Crystal  Symmetry  Method  Formation energy relative to the convex hull [meV per atom]  Calculated density [g/cm^3]
Br2Cl2Cs2Cu  No. 64  r2SCAN+U+rVV10  0.0  4.05